Calculated properties

Compound  Symmetry  Method  Density of states at the Fermi level [per eV per atom]
NiAuGe2  P-3m1  r²SCAN  0.41
Zr2Ni2Cu  Immm  r²SCAN  0.75
Sc3Rh2Ga9  Immm  r²SCAN  0.31
Y3Pd4Zn4  Immm  r²SCAN  0.43
Ba8Pd3Pt2  C2/m  r²SCAN  0.49
Ba2ZnSbTe5  Cmc21  r2SCAN+rVV10  0.22
MnCoZn  I4mm  r²SCAN  0.45
Mn3B2  P4/mbm  r²SCAN  0.58
Ca3Ag3Zn8  Immm  r²SCAN  0.39
Cu3Rh3Se8  R-3m  r²SCAN  0.80
Ir2HfGa  I4/mmm  r²SCAN  0.20
Mg2Pb  Pnma  r²SCAN  0.23